Calculated properties

According to r²SCAN, a (111)-oriented RhAgF6 surface in P-1 (top layer 0.5 F (out of AgRhF2), then half a plane of F, half a plane of AgRhF2, half a plane of F, 2 F, AgRhF1.5 (out of AgRhF2) and 2 F) has a vacuum work function of 7.92 eV. At the r²SCAN level, a (302)-oriented Ti5Si4 surface in P4_12_12 shows a vacuum work function of 4.36 eV. At the r²SCAN level, a (011)-oriented Fe3B4 surface in Immm (top layer Fe, then B) shows a vacuum work function of 4.56 eV. According to vdW-DF3-opt1, the (100) surface of La2Pd2Ge in P4/mbm (11.3 Å film) has a vacuum work function of 3.05 eV. According to r²SCAN, a (116)-oriented Nb2LaGe2 surface in I4/mmm has a vacuum work function of 3.69 eV. According to HSE, a (11-20)-oriented Al2CuNi3Hf2 surface in P3m1 (4.1 Å thick film) has a vacuum work function of 4.32 eV. At the WC level, the (10-10) surface of MgSc2B6 in P6/mmm (14.0 Å film) shows a vacuum work function of 3.48 eV. At the r²SCAN level, a (101)-oriented Al8Mn4Ca surface in I4/mmm (top layer CaMn2Al2, then Al) shows a vacuum work function of 3.73 eV. According to HSE, the (10-10) surface of Co5Al in P-62m (7.4 Å film) (remark: doubtful: the cells may be in different spin or electronic states, so their differences needn't come from the stated change) has a vacuum work function of 4.40 eV. According to r²SCAN, a (001)-oriented Al3Ga6Cu4Ni2 surface in P4/mmm (NSP calculation) has a vacuum work function of 4.73 eV. According to r²SCAN, a (10-11) film of Zn4Al (about 10 Å thick ({733} on the underlying cubic axes), with Cd for the outermost Zn) has a vacuum work function of 4.27 eV. At the r²SCAN level, a (0001)-oriented Pb3SiO8 surface in P3_221 shows a vacuum work function of 6.90 eV.